Computed values

When C6H4INO in P21 is calculated with r2SCAN+D3(BJ), the average first-shell bond length around the I site is 2.095 Å.